DFT results

When tetragonal PtTaW$_{6}$ (P4/nmm, no. 129) is calculated with DFT-r2SCAN, the density is 19.07 g/cm³, the cohesive energy is 7.83 eV/atom and the states at Fermi level is 0.42 per eV per atom.